DFT results

crystal	space group	method	result
BaAg2S2	P-3m1, No. 164	GGA-PBEsol	volume of the conventional unit cell 114.1 Å³; number of formula units Z 1
Bi2O3	Iba2	HSE	volume of the conventional unit cell 380.0 Å³; number of atoms in the cell 20
WNi4Cu	F-43m, No. 216	TM	volume of the conventional unit cell 274.1 Å³; number of formula units Z 4
ordered Ga0.6Al0.4As	R3m, No. 160	PBE+rVV10L	volume of the conventional unit cell (hexagonal axes) 702.2 Å³; number of atoms in the cell 30
Cd3PbS4	Pm-3m	BLYP	volume of the conventional unit cell (8 atoms) 190.8 Å³; volume per atom 23.85 Å³
MgLa2N	P6_3/mmc, No. 194	r²SCAN	volume of the conventional unit cell 211.6 Å³; number of atoms in the cell 8
AgNiIrF6	P-31c, No. 163	r²SCAN+U	volume of the conventional unit cell (Z = 2) 255.2 Å³; volume per atom 14.18 Å³
orthorhombic perovskite KNbO3	-	r²SCAN	volume of the conventional unit cell 130.3 Å³; number of formula units Z 2
CuScTe2	I-42d, No. 122	r²SCAN+SOC	volume of the conventional unit cell 486.2 Å³; number of atoms in the cell 16
HfVO4	I4_1md, No. 109	GGA-PBEsol	volume of the conventional unit cell 263.9 Å³; number of formula units Z 4; volume per atom 10.99 Å³
Ca2Ga6SiGe	Amm2, No. 38	PET-OMat-S (machine-learned potential)	volume of the conventional unit cell 415.5 Å³; number of formula units Z 2
Zn2Mg2S3Se	Pmm2	GGA-PBEsol	volume of the conventional unit cell 173.2 Å³; number of atoms in the cell 8; volume per atom 21.64 Å³
B3 BeTe	-	HSEsol	volume of the conventional unit cell 175.4 Å³; number of atoms in the cell 8; volume per atom 21.93 Å³
InGa3As4	Amm2	r²SCAN	volume of the conventional unit cell (16 atoms) 386.5 Å³
BaNi5InP2	P4/mmm, No. 123	r²SCAN	volume of the conventional unit cell (9 atoms) 142.6 Å³
Cd4SSe3	P4/mmm, No. 123	DFT-LDA	volume of the conventional unit cell 170.5 Å³; number of formula units Z 1